Simulation summary

When KYAl8 in C2/m, No. 12 is calculated with PET-OMat-S (machine-learned potential), the unit cell volume is 430.9 Å³ and the number of formula units Z is 2. When Cd2HgZn3Se3Te3 in P31m is calculated with PET-OMAD-S+D3(BJ) (machine-learned potential), the volume of the conventional unit cell is 325.5 Å³ and the number of atoms in the cell is 12. When Sc2CoZrO6 in Fm-3m, No. 225 is calculated with MACE-MPA-0 (machine-learned potential), the unit cell volume is 474.7 Å³ and the number of atoms in the cell is 40. We ran r2SCAN meta-GGA on NaLiTa2O6 in P-31m, No. 162 and found that its volume of the conventional unit cell is 129.9 Å³, its number of formula units Z is 1 and its volume per atom is 12.99 Å³. We ran r2SCAN meta-GGA on Fe4CoAl in P4/mmm, No. 123 and found that its conventional cell volume (6 atoms) is 71.38 Å³. We ran r2SCAN meta-GGA on Zr2NbMn2 in Immm, No. 71 and found that its unit-cell volume is 172.2 Å³, its number of atoms in the cell is 10 and its volume per atom is 17.22 Å³. We ran r2SCAN-L on HgBe7S6Se2 in P3m1 and found that its volume of the unit cell is 260.5 Å³ and its number of atoms in the cell is 16. We ran PET-OMat-S (machine-learned potential) on ordered Mg4AuCu2Al0.5Ga0.5 in P2/m, No. 10 and found that its conventional cell volume (16 atoms) is 271.7 Å³.